{"formula": "Al4Ga3PtSr2", "sg": "No. 115", "xc": "DFT (r2SCAN)", "states at the Fermi level [per eV per atom]": 0.30}
{"formula": "ClK2ORb", "sg": "No. 127", "xc": "DFT (r2SCAN)", "remark": "without LO-TO splitting", "highest zone-center phonon [cm⁻¹]": 298}
{"formula": "Pd3Zr", "sg": "No. 221", "case": "neutral vacant Pd site (Va_{Pd}), 32-site supercell", "xc": "DFT (r2SCAN)", "mean outward shift of the defect site's first shell of neighbours [Å]": -0.029, "largest shift of a host atom [Å]": 0.061}
{"formula": "ZnH2C4O4", "sg": "No. 15", "xc": "DFT (r2SCAN)", "quadrupole coupling size (H) [MHz]": 0.190, "highest NQR line (H) [MHz]": 0.145}
{"formula": "AmF7Ta", "sg": "No. 11", "xc": "hybrid DFT (HSE06)", "computed least direct gap [eV]": 1.23}
{"formula": "CsGa7", "sg": "No. 166", "xc": "DFT (r2SCAN)", "bulk modulus [GPa]": 44}
{"formula": "PdSbSnSr", "sg": "No. 63", "xc": "r2SCAN+rVV10", "density [g/cm³]": 6.92, "energy above competing phases [meV/atom]": 58, "cohesive energy [eV/atom]": 3.95, "states at Fermi level [per eV per atom]": 0.45}
{"formula": "BaRb2Se4Zn2", "sg": "No. 12", "xc": "r2SCAN+rVV10", "electron mass (along b) [m_e]": 0.23, "electron mass (along [10−1]) [m_e]": 0.27, "electron mass (at 21° from the normal to the ab plane) [m_e]": 0.31}
{"formula": "Cu2S2SeZr", "sg": "No. 12", "case": "electrons as charge carriers", "xc": "HSE06 + spin-orbit coupling", "Seebeck coefficient at 600 K (doping 1e+18 per cm³) [μV/K]": -582, "Seebeck coefficient at 600 K (doping 1e+19 per cm³) [μV/K]": -386, "Seebeck coefficient at 600 K (doping 1e+20 per cm³) [μV/K]": -200, "Seebeck coefficient at 600 K (doping 1e+21 per cm³) [μV/K]": -42}
{"formula": "CCo2MgRh", "sg": "No. 123", "xc": "DFT (r2SCAN)", "magnetic moment [μB per atom]": 0.00}
{"formula": "alpha-tungstia", "sg": "No. 130", "case": "uniaxial strain ∥ [001]: +1.5%", "xc": "DFT (PBEsol)", "remark": "doubtful: the reference from which the result counts may be unsound", "energy relative to the unstrained cell [meV/atom]": 0.258}
{"formula": "PbPdTi", "sg": "No. 216", "xc": "SCAN+rVV10", "hole mass (harmonic mean over directions) [m_e]": 0.722}
{"formula": "(112) As2BBeK surface", "sg": "No. 119", "xc": "r2SCAN+rVV10", "surface ionization energy [eV]": 3.56}
{"formula": "Ca2O4Pt", "sg": "No. 55", "xc": "MACE-MPA-0 (machine-learned potential)", "lowest optical phonon at the zone centre (negative if imaginary) [cm⁻¹]": 91.56}
{"formula": "Ba2BiPZn", "sg": "No. 11", "xc": "HSE06 + spin-orbit coupling", "undoped Seebeck coefficient with scattering by density of states (600 K) [μV/K]": 526, "undoped Seebeck coefficient with scattering by density of states (900 K) [μV/K]": 352}
{"formula": "RbFeCl3·2H2O", "sg": "No. 54", "xc": "r2SCAN+U and HSE06", "strongest infrared line [cm-1]": 3487, "strongest infrared line's intensity [km/mol]": 2093, "total infrared intensity [km/mol]": 7218, "highest polar longitudinal frequency [cm-1]": 3545}